[r²SCAN] La2Ag4Zn3In (P-4m2): energy above hull (E_hull) = 62 meV/atom, atomization energy per atom = 2.90 eV/atom, density of states at the Fermi level = 0.68 per eV per atom, Sommerfeld parameter γ from the bare DOS at E_F = 16.1 mJ/(mol K²), ρ_calc = 7.77 g/cm^3
[r2SCAN+rVV10] Sb3Se4 (R-3m): energy above hull (E_hull) = 103 meV/atom, atomization energy per atom = 2.91 eV/atom, density of states at the Fermi level = 0.42 per eV per atom, Sommerfeld parameter γ from the bare DOS at E_F = 6.93 mJ/(mol K²), ρ_calc = 5.97 g/cm^3, DFT+SOC formation energy = -0.169 eV/atom
[r²SCAN] URh2Zn20 (Fd-3m): energy above hull (E_hull) = 12 meV/atom, atomization energy per atom = 2.20 eV/atom, density of states at the Fermi level = 0.30 per eV per atom, Sommerfeld parameter γ from the bare DOS at E_F = 16.6 mJ/(mol K²), ρ_calc = 8.34 g/cm^3, DFT+SOC formation energy = -0.212 eV/atom
[r²SCAN] EuHfP2 (R-3m): energy above hull (E_hull) = 0.0 meV/atom, atomization energy per atom = 5.35 eV/atom, density of states at the Fermi level = 0.48 per eV per atom, Sommerfeld parameter γ from the bare DOS at E_F = 4.48 mJ/(mol K²), ρ_calc = 7.63 g/cm^3, DFT+SOC formation energy = -1.526 eV/atom